Simulation summary

Task: estimate the r2SCAN+rVV10 result for tetragonal Sr4EuCl10 (I4/mmm).
Answer: energy above the hull (EAH) 12 meV per atom, crystal binding energy relative to isolated atoms 4.45 eV atom⁻¹ and ρ_calc 3.41 g/cm3

Task: estimate the r2SCAN+rVV10 result for monoclinic CdNpO2(TeO3)2 (C2/m).
Answer: energy above the hull (EAH) 32 meV per atom, crystal binding energy relative to isolated atoms 4.65 eV atom⁻¹, ρ_calc 6.69 g/cm3 and formation enthalpy with spin-orbit coupling -1.814 eV atom⁻¹

Q: What does r²SCAN give for orthorhombic LiDyO2 (Pnma) (remark: 4f levels left out)?
A: The energy above the hull (EAH) is 0.0 meV per atom and the ρ_calc is 6.77 g/cm3.

Task: estimate the r2SCAN+rVV10 result for tetragonal AgAlGeTe4 (I-4).
Answer: energy above the hull (EAH) 0.0 meV per atom, crystal binding energy relative to isolated atoms 3.25 eV atom⁻¹, ρ_calc 5.51 g/cm3 and formation enthalpy with spin-orbit coupling -0.246 eV atom⁻¹

Task: estimate the r2SCAN+rVV10 result for rhombohedral Ag3CuS2 (R-3m).
Answer: energy above the hull (EAH) 114 meV per atom, crystal binding energy relative to isolated atoms 3.34 eV atom⁻¹ and ρ_calc 5.26 g/cm3
When Ag3CuS2 (jalpaite, I41/amd) is measured, the density is 6.82 g/cm³ (measured density).

Q: What does r²SCAN give for orthorhombic RbLiThO3 (Cmcm)?
A: The energy above the hull (EAH) is 44 meV per atom, the crystal binding energy relative to isolated atoms is 5.67 eV atom⁻¹, the ρ_calc is 5.93 g/cm3 and the formation enthalpy with spin-orbit coupling is -2.874 eV atom⁻¹.

Q: What does r2SCAN+U give for triclinic Cu2Mg(PO4)2 (P1)?
A: The energy above the hull (EAH) is 0.0 meV per atom and the ρ_calc is 3.99 g/cm3.

Task: estimate the r2SCAN+rVV10 result for monoclinic Rb2In2As2O (C2/m).
Answer: energy above the hull (EAH) 0.0 meV per atom, crystal binding energy relative to isolated atoms 3.20 eV atom⁻¹ and ρ_calc 4.98 g/cm3

Task: estimate the r2SCAN+rVV10 result for monoclinic C12H12Br2CdN2 (C2/c).
Answer: energy above the hull (EAH) 150 meV per atom, crystal binding energy relative to isolated atoms 4.79 eV atom⁻¹ and ρ_calc 2.32 g/cm3

Q: What does r2SCAN+rVV10 give for monoclinic Tl2PuGeSe4 (P2/m)?
A: The energy above the hull (EAH) is 72 meV per atom, the crystal binding energy relative to isolated atoms is 3.74 eV atom⁻¹, the ρ_calc is 7.78 g/cm3 and the formation enthalpy with spin-orbit coupling is -0.798 eV atom⁻¹.

Task: estimate the r²SCAN result for α-rubidium azide.
Answer: energy above the hull (EAH) 0.0 meV per atom, crystal binding energy relative to isolated atoms 3.96 eV atom⁻¹ and ρ_calc 2.84 g/cm3
As measured, it has a density of 2.79 g/cm³ (tetragonal, 298 K).

Task: estimate the r²SCAN result for Li2TaO3 (C2/m).
Answer: energy above the hull (EAH) 103 meV per atom, crystal binding energy relative to isolated atoms 5.84 eV atom⁻¹, ρ_calc 7.04 g/cm3 and formation enthalpy with spin-orbit coupling -2.563 eV atom⁻¹

Q: What does r²SCAN give for triclinic AgCd2TeO6 (P1)?
A: The energy above the hull (EAH) is 49 meV per atom, the crystal binding energy relative to isolated atoms is 3.43 eV atom⁻¹, the ρ_calc is 7.07 g/cm3 and the formation enthalpy with spin-orbit coupling is -0.994 eV atom⁻¹.

Task: estimate the r²SCAN result for tetragonal CuGa5S8 (P-42m).
Answer: energy above the hull (EAH) 6 meV per atom, crystal binding energy relative to isolated atoms 3.76 eV atom⁻¹ and ρ_calc 3.85 g/cm3

Q: What does r²SCAN give for orthorhombic BaLa2In2S7 (Pbam)?
A: The energy above the hull (EAH) is 0.0 meV per atom, the crystal binding energy relative to isolated atoms is 4.78 eV atom⁻¹ and the ρ_calc is 4.83 g/cm3.

Q: What does r2SCAN+rVV10 give for SrCaAuAs (F-43m)?
A: The energy above the hull (EAH) is 81 meV per atom, the crystal binding energy relative to isolated atoms is 3.83 eV atom⁻¹, the ρ_calc is 6.60 g/cm3 and the formation enthalpy with spin-orbit coupling is -1.059 eV atom⁻¹.

Q: What does r2SCAN+rVV10 give for hexagonal tungsten(IV) selenide (P63mc)?
A: The energy above the hull (EAH) is 5 meV per atom, the crystal binding energy relative to isolated atoms is 5.21 eV atom⁻¹, the ρ_calc is 9.07 g/cm3 and the formation enthalpy with spin-orbit coupling is -0.584 eV atom⁻¹.
When WSe2 (P63/mmc) is measured, the cohesive energy is 5.13 eV per atom (heats of formation) and the formation enthalpy is -190.2 kJ/mol (298.15 K, third-law evaluation of vapour pressures at 1173-1423 K, uncertainty 10 kJ/mol, Knudsen effusion). When WSe2 (hexagonal, P63/mmc) is measured, the density is 9 g/cm³.

Task: estimate the r2SCAN+rVV10 result for BN2H7 (Pbcn).
Answer: energy above the hull (EAH) 247 meV per atom, crystal binding energy relative to isolated atoms 3.41 eV atom⁻¹ and ρ_calc 1.05 g/cm3

Task: estimate the r2SCAN+rVV10 result for LiTlCl4 (C2/m).
Answer: energy above the hull (EAH) 1 meV per atom, crystal binding energy relative to isolated atoms 2.87 eV atom⁻¹, ρ_calc 4.11 g/cm3 and formation enthalpy with spin-orbit coupling -1.319 eV atom⁻¹

Q: What does r2SCAN+U give for FeSbO2 (R-3m)?
A: The energy above the hull (EAH) is 191 meV per atom, the ρ_calc is 6.32 g/cm3 and the formation enthalpy with spin-orbit coupling is -1.188 eV atom⁻¹.

Task: estimate the r²SCAN result for orthorhombic K5VO4F2 (Amm2).
Answer: energy above the hull (EAH) 33 meV per atom, crystal binding energy relative to isolated atoms 4.36 eV atom⁻¹ and ρ_calc 2.56 g/cm3

Q: What does r2SCAN+rVV10 give for monoclinic C2H6Cd (P21/c)?
A: The energy above the hull (EAH) is 193 meV per atom, the crystal binding energy relative to isolated atoms is 3.44 eV atom⁻¹ and the ρ_calc is 2.65 g/cm3.

Task: estimate the r²SCAN result for CaGeO3 (R-3).
Answer: energy above the hull (EAH) 83 meV per atom, crystal binding energy relative to isolated atoms 5.35 eV atom⁻¹ and ρ_calc 4.61 g/cm3
When CaGeO3 (perovskite, Pnma) is measured, the density is 5.17 g/cm³.

Task: estimate the r2SCAN+U result for mullite-type Bi2Fe2Ga2O9.
Answer: energy above the hull (EAH) 8 meV per atom, ρ_calc 6.70 g/cm3 and formation enthalpy with spin-orbit coupling -1.695 eV atom⁻¹